Computed values

crystal	symmetry	case	method	remark	result	expt.
trigonal Pr2O2S(0001)/cubic InP(111)B	-	-	r2SCAN+rVV10	-	work of separation 0.967 J/m²; shortest distance across 2.01 Å; interface dipole -0.212 eV	-
V2Te2O9	Fdd2	-	DFT (r2SCAN)	-	energy of formation -1.84 eV/atom	-
Zr5PdBi3	P6_3/mcm	-	DFT (r2SCAN)	-	quadrupole coupling size (Bi) 87.2 MHz; highest NQR line (Bi) 14.5 MHz	-
NiAs-type RhTe(10-10)/cubic La2O3(110)	-	-	r2SCAN+rVV10	-	shortest distance across 2.23 Å; interface dipole 1.63 eV	-
KAgBeF5	C2/c	-	DFT (r2SCAN)	-	distance to the next valence band of its spin 0.12 eV	-
Nb2RuB2	P4/mnc	-	DFT (r2SCAN)	-	quadrupole coupling size (Ru) 29.1 MHz; highest NQR line (Ru) 8.74 MHz; field gradient Vzz (B) -0.30 ×10²¹ V/m²; field gradient's asymmetry (B) 0.14; quadrupole coupling size (B) 0.290 MHz; highest NQR line (B) 0.146 MHz	-
CaCuGe3	C2/m	-	DFT (r2SCAN)	-	states at the Fermi level 0.26 per eV per atom	-
Ni3B/InAlAs2(001)	-	-	r2SCAN with HSE06 band edges	this method failed its lab check	electron barrier 0.61 eV; hole barrier 0.75 eV	-
HfPt2Zn	Pmmn	-	DFT (r2SCAN)	-	absorption of a small sphere in water (400 to 700 nm) 14 μm²/μm³; absorption of a small sphere in water (700 to 1350 nm) 4.8 μm²/μm³	-
PbLa2Br2	R-3m	-	r2SCAN+rVV10	-	electrons per atom (filled shells, Pb 6s) 1.4; band centre from the valence band top (filled shells, Pb 6s) -7.86 eV; electrons per atom (filled shells, Pb 6p) 3.0; band centre from the valence band top (filled shells, Pb 6p) -0.91 eV; electrons per atom (filled shells, La 5d) 1.8; electrons per atom (filled shells, La 4f) 0.2	-
BaO(001)–V(110) interface	-	-	r2SCAN+rVV10	this method failed a lab check: a work of adhesion's change between two substrates	work of separation 1.50 J/m²; work of adhesion (at most twice the metal's surface energy) 1.50 J/m²; contact angle 119 degrees	-
ZnSe/ZnSeTe (Te content 18.75%) heterostructure, pseudomorphic on ZnSe(001)	-	-	HSE06+SOC	-	electron barrier from the first layer into the second 0.070 eV; hole barrier from the first layer into the second -0.388 eV; theoretical first layer's gap 2.323 eV; theoretical second layer's gap 2.005 eV	-
In5N2As3	Cm	C substituting for N, 1 in 6	hybrid DFT (HSE06)	-	substitution energy 1.96 eV	-
interface between P0.7Si0.3O2.35 and Ge	-	-	dielectric-dependent PBE0	a learned potential made the glass; this method failed its lab check	theoretical insulator gap 9.711 eV	-
ilmenite-type ZnTiO3	R-3	O vacancy, in the growth that favours it most	r2SCAN with HSE06 band edges	further charges may be stable	formation energy with Fermi level at valence band top (charge +2) -4.47 eV; formation energy with Fermi level at valence band top (charge +1) -1.06 eV; formation energy with Fermi level at valence band top (charge 0) 2.18 eV	-
C5H6O6U	P2_1/c	-	r2SCAN+rVV10	-	mean Bader charge (U) 3.10 e; mean Bader charge (H) 0.06 e; mean Bader charge (C) 0.67 e; mean Bader charge (O) -1.13 e	-
BaCuSnGe2	I4mm	-	SevenNet-0 (machine-learned potential)	-	highest zone-centre vibration of the computed cell 154.6 cm⁻¹; energy of mixing from BaCuSn3 and BaCuGe3 in the I4mm structure 32.13 meV/atom	-
rock salt indium monophosphide	-	-	DFT (r2SCAN)	-	theoretical band gap 0.00 eV	InP (cubic (-43m), F-43m): band gap 1.35 eV
tetragonal BaCu2O2(001)/cubic Co3O4(100) heterointerface	-	-	r2SCAN+rVV10 with HSE06 band edges	-	valence offset (film less substrate) 0.898 eV; conduction offset (film less substrate) 0.281 eV	-
FrAu2As	Cmcm	-	r2SCAN+rVV10	-	energy above hull 19 meV/atom; density 8.74 g/cm³; formation energy with spin-orbit coupling -0.338 eV/atom	-
Fe4S5	P4/n	-	r2SCAN+rVV10	-	mean Bader basin volume (Fe) 11.6 Å³; mean Bader basin volume (S) 26.9 Å³	-
Sr2SnBiP	P21/m	holes	r2SCAN+SOC	The undoped crystal's own electrons and holes change the coefficient by 10 μV/K or more up to 10¹⁹ per cm³ at 600 K and up to 10²⁰ at 900 K, and the second set's often at heavier doping and lower temperature too. Those values, of which some even have their sign reversed, hang on the gap, and on giving electrons and holes the same relaxation time. r2SCAN usually makes a gap too narrow. HSE06 gives these bands a gap of 0.40 eV	highest power factor over relaxation time (with a coefficient of at least 100 microvolt per K, 300 K) 4.7 ×10¹⁰ W/(m K² s)	-
omega-tungsten diboride	-	tantalum substituting for tungsten (Ta_{W}), 1/16 substitution	hybrid DFT (HSE06)	-	substitution energy -1.27 eV	-
NH5FeP3O10	C2/c	-	r2SCAN+U	-	theoretical band gap 3.01 eV	-